crystal & space group & system & method & volume [Å³ per atom] \\
\hline
cubic rhenium sulfide selenide & No. 216 & treated as non-magnetic & r2SCAN+rVV10 & 18.7 \\